First-principles data

ordered CdS0.4Te0.6(100) surface (Imm2), 4.4 Å thick by GAM (remark: doubtful: it includes the strain energy of another functional's geometry) => surface energy γ 0.2 J/m^2
Y8Sc7SbO24 (P-1), (201) surface by DFT-r2SCAN => surface energy γ 1.1 J/m^2
Mg4Pt3(0001) surface (R-3m), 7.1 Å thick by GAM => surface energy γ 0.7 J/m^2
In2BP3(100) surface (I-4m2), 3.7 Å thick by DFT-PBEsol => surface energy γ 0.5 J/m^2
Pd7CuP2(100) surface (I4/mmm), 3.9 Å thick by PET-MAD-S 1.6 (machine-learned potential) => surface energy γ 1.4 J/m^2
Cu8TiSn3S12(001) surface (P1) by DFT-r2SCAN (remark: may be polar) => surface energy γ 0.3 J/m^2
KAuCdS2(010) surface (P2/c), 16.0 Å thick by PET-OMat-S (machine-learned potential) => surface energy γ 0.4 J/m^2
Ta8Ir (I4/mmm), (411) surface by DFT-r2SCAN => surface energy γ 2.9 J/m^2
BiNiO(AsO4) (P-1), (10-1) surface by r2SCAN+U => surface energy γ 0.7 J/m^2
AgCuSiTe3(001) surface (Cc) by DFT-r2SCAN (remark: may be polar) => surface energy γ 0.4 J/m^2
cubic perovskite SrTaO3(221) surface by DFT-r2SCAN => surface energy γ 1.3 J/m^2
Cs3Bi2V3O12(31-2) surface (C2/c) by DFT-r2SCAN => surface energy γ 0.4 J/m^2
chalcopyrite ZnSiSb2(110) surface by r2SCAN+rVV10 => surface energy γ 0.8 J/m^2
LiBa3Ti5Ta3O21(112) surface (Cmc21) by DFT-r2SCAN => surface energy γ 1.1 J/m^2
Fe5CoB2(115) surface (Amm2) by DFT-r2SCAN => surface energy γ 2.7 J/m^2
MgCN2 (R-3m), (01-12) surface by r2SCAN+rVV10 => surface energy γ 0.7 J/m^2
Nb9Ge2Sb(11-20) surface (P-3c1) by DFT-r2SCAN => surface energy γ 2.1 J/m^2
CuIn2AsSe2 (I-4m2), (100) surface, 8.4 Å film by GAM (remark: doubtful: it includes the strain energy of another functional's geometry) => surface energy γ 0.3 J/m^2
ordered Li3Ta0.5Nb0.5Te4(111) surface (P-4m2) by DFT-r2SCAN => surface energy γ 0.2 J/m^2
La3Y9Sc7Ga12SbO48(11-20) surface (R3) by DFT-r2SCAN => surface energy γ 1.4 J/m^2
Pb8Zr4Ti3SnO24(101) surface (I4mm) by DFT-r2SCAN (remark: perhaps lowered by a distortion) => surface energy γ 1.0 J/m^2
TmAl2Ge2(001) surface (P4/nmm) by DFT-r2SCAN (remark: perhaps lowered by a distortion) => surface energy γ 0.5 J/m^2
Fe2Be(321) surface (I4/mcm) by DFT-r2SCAN => surface energy γ 2.7 J/m^2
MgSnF4(001) surface (P-1), Sn termination above 2 F by DFT-r2SCAN => surface energy γ 0.2 J/m^2